Calculations on Hf3ZrBi2As2 (space group P3m1) with HSE06 hybrid DFT yield a volume of the conventional unit cell of 179.2 Å³ and a number of atoms in the cell of 8.
Calculations on t-Se with DFT (PBEsol) (remark: doubtful: it relaxed to a cell whose proportions differ from the given one's by over 8%) yield a volume of the conventional unit cell of 72.01 Å³, a number of atoms in the cell of 3 and a volume per atom of 24.00 Å³.
With r2SCAN meta-GGA, we obtain for tetragonal SrPt$_{2}$Al$_{2}$ (space group I4/mmm) a volume of the conventional unit cell (10 atoms) of 202.6 Å³.
With r2SCAN+rVV10, we obtain for orthorhombic KY$_{2}$CuS$_{4}$ (space group Cmcm) a volume of the conventional unit cell of 716.8 Å³ and a number of atoms in the cell of 32.
With DFT (PBE), we obtain for LiV2O4 (space group P2/m) a volume of the conventional unit cell of 72.37 Å³ and a number of formula units Z of 1.
Calculations on Ti3O5 (space group Cmcm) with r2SCAN+U yield a volume of the conventional unit cell of 374.4 Å³, a number of atoms in the cell of 32 and a volume per atom of 11.70 Å³.
Calculations on orthorhombic Cu$_{2}$IBr (space group Pnma) with r2SCAN+D4 yield a volume of the conventional unit cell of 391.0 Å³, a number of formula units Z of 4 and a volume per atom of 24.44 Å³.
With HSE06 hybrid DFT, we obtain for orthorhombic FeSeO$_{4}$ (space group Cmcm) a volume of the conventional unit cell of 307.7 Å³ and a number of atoms in the cell of 24.
Calculations on hexagonal TiMo$_{2}$C$_{3}$ (space group P6$_{3}$/mmc) with r2SCAN meta-GGA yield a volume of the conventional unit cell of 121.9 Å³ and a number of formula units Z of 2.
Calculations on rhombohedral TiV$_{2}$CrC$_{4}$ (space group R3m) with GFN1-xTB (tight binding) yield a volume of the conventional unit cell (hexagonal axes) of 203.2 Å³, a number of atoms in the cell of 24 and a volume per atom of 8.465 Å³.
Calculations on hexagonal ScPo (space group P6$_{3}$/mmc) with r2SCAN+SOC yield a volume of the conventional unit cell (Z = 2) of 112.4 Å³.
Calculations on tetragonal ThAgAsO (space group P4/nmm) with r2SCAN meta-GGA yield a volume of the conventional unit cell (8 atoms) of 146.7 Å³.